Computed values

| Crystal | Symmetry | Functional | Remark | Result |
|---|---|---|---|---|
| Sr2ZnCoO4 | P21/m | r2SCAN+U | - | max. atomic moment 2.41 μ_B; J$_{s}$ 0.00 T; energy advantage of parallel spin alignment over the best alternative arrangement -75 meV per magnetic atom |
| Cu3Co3Te2O12 | R-3 | r2SCAN+U | - | max. atomic moment 2.59 μ_B; J$_{s}$ 0.00 T; energy advantage of parallel spin alignment over the best alternative arrangement -8 meV per magnetic atom |
| Sr$_{2}$MoOS$_{3}$ | P4/mmm | r2SCAN meta-GGA | the magnetic order is undecided | max. atomic moment 1.21 μ_B; J$_{s}$ 0.00 T; spin polarization ratio at the Fermi energy (absolute value) 2 % |
| Bi$_{2}$CrSbS$_{6}$ | P2$_{1}$/m | r2SCAN+rVV10 | - | max. atomic moment 2.77 μ_B; J$_{s}$ 0.00 T; energy advantage of parallel spin alignment over the best alternative arrangement -3 meV per magnetic atom |
| Co$_{4}$Mn$_{4}$Si$_{7}$PN$_{16}$ | P1 | r2SCAN meta-GGA | - | max. atomic moment 3.88 μ_B; J$_{s}$ 0.32 T; spin polarization ratio at the Fermi energy (absolute value) 100 %; energy advantage of parallel spin alignment over the best alternative arrangement -161 meV per magnetic atom |
| Ca$_{5}$MgMn$_{11}$BeP$_{12}$ | P1 | r2SCAN meta-GGA | - | max. atomic moment 3.89 μ_B; J$_{s}$ 0.00 T; energy advantage of parallel spin alignment over the best alternative arrangement -407 meV per magnetic atom |
| YCoGa$_{3}$Ge | I4/mmm | r2SCAN meta-GGA | the magnetic order is undecided | max. atomic moment 0.95 μ_B; J$_{s}$ 0.08 T; spin polarization ratio at the Fermi energy (absolute value) 4 %; energy advantage of parallel spin alignment over the best alternative arrangement 2 meV per magnetic atom |
| MnIrO$_{4}$ | Cmmm | r2SCAN meta-GGA | - | max. atomic moment 2.71 μ_B; J$_{s}$ 0.40 T; spin polarization ratio at the Fermi energy (absolute value) 65 %; energy advantage of parallel spin alignment over the best alternative arrangement 17 meV per magnetic atom |
| WFeSi | Cmcm | r2SCAN meta-GGA | - | max. atomic moment 1.68 μ_B; J$_{s}$ 0.00 T; spin polarization ratio at the Fermi energy (absolute value) 0.00 %; energy advantage of parallel spin alignment over the best alternative arrangement -7.5 meV per magnetic atom |
| Ti$_{16}$OsCu$_{5}$Te$_{2}$ | P1 | HSE06+D3 | - | max. atomic moment 0.16 μ_B; J$_{s}$ 0.03 T |
| SrCe5Ni3 | R-3m | r2SCAN meta-GGA | - | max. atomic moment 0.66 μ_B; J$_{s}$ 0.00 T; spin polarization ratio at the Fermi energy (absolute value) 2 %; energy advantage of parallel spin alignment over the best alternative arrangement -21 meV per magnetic atom |
| Zr$_{2}$RuO$_{6}$ | Pbcn | r2SCAN meta-GGA | - | max. atomic moment 1.12 μ_B; J$_{s}$ 0.00 T; energy advantage of parallel spin alignment over the best alternative arrangement -2 meV per magnetic atom |